DFT results

TaTlTeO₆ (P312) by r²SCAN -> ρ_calc 6.71 g/cc, E_hull (compound itself excluded from the hull) 87 meV per atom, cohesive energy of the solid 5.06 eV per atom